crystal	space group	theory	percentage of the positive CTE contribution offset by negative-Grüneisen modes at 300 K (r2SCAN) [%]	r2SCAN full-QHA average linear CTE at 300 K [ppm/°C]	lab value
In2Ca3O6	Pmc21	r2SCAN meta-GGA	1	10.5	-
zinc-blende aluminum arsenide	-	r2SCAN meta-GGA	20	4.6	linear thermal expansion coefficient = 5.2 10⁻⁶/K (300 K)